- orthorhombic PbSrPBr (Pmm2): HISS calculated minimum direct energy gap 1.886 eV, median photon energy hν for optical transitions 4.655 eV
- tetragonal Zn3NbTi2 (P4/mmm): HSE12 mean density of states in a window of roughly ±0.4 eV centred on E_F 0.485 states/eV per atom
- tetragonal B3As2Sb (I-4m2), (001) in-plane biaxial strain of -1%: HSE06 calculated minimum direct energy gap 1.618 eV
- monoclinic Sc3AsTe3 (P2_1/m), at T = 600 K: r2SCAN+rVV10 κ_L along a 1.7 W/(m·K), phonon thermal conductivity along b 3.2 W/(m·K), lattice thermal conductivity along the c axis 1.7 W/(m·K)
- hexagonal Mg3BO3F3 (P6_3/m), Si_B: HSE06 donor level (1+/0) above E_v 4.09 eV, donor level (1+/0) below E_c 3.50 eV, acceptor level (0/1-) above E_v 4.56 eV, acceptor level (0/1-) below E_c 3.03 eV
- orthorhombic PtCa2Si3 (Fmmm): r²SCAN (remark: metallic, and in good metals electrons carry most of the heat) B/G 1.60, longitudinal wave speed c_L 5.57 km/s, transverse speed of sound 3.25 km/s, Debye-averaged speed of sound 3.61 km/s, Debye temperature θ_D 391 K, glass limit of κ_lat 0.89 W/(m·K)
- InAsSe (Pnma): HSE06 + SOC intrinsic S_bb(600 K) -763 μV/K, intrinsic S_bb(900 K) -516 μV/K, intrinsic Seebeck coefficient along the c axis at 900 K -272 μV/K
- rhombohedral Cu2BiTlCl6 (R-3): r2SCAN+rVV10 shifted to the HSE06 gap index of refraction at 589 nm for light polarized perpendicular to the c-axis 2.19, real part of the refractive index for E ∥ c at 589 nm 1.99
- hexagonal VTi6Te2 (P-62m): r²SCAN real permittivity ε′ at 633 nm 0.53, imaginary part of the dielectric function at 633 nm 22
- tetragonal WO3 (P4/nmm), +4.5% shear, axes [001] and [110]: PBEsol softest optical mode frequency at q = 0 (negative if unstable) -173.2 1/cm
- orthorhombic ordered Ga0.75Al0.25Sb (C222_1), neutral Ga_Sb (next to 2 Al and 2 Ga), 32-atom cell, chemical potentials of the pure elements: HSE06 (remark: doubtful: it includes the strain energy of another functional's geometry) E_f 2.15 eV
- hexagonal AlInTa4C2 (P-6m2): r²SCAN mean atomic volume 14.9 Å^3/atom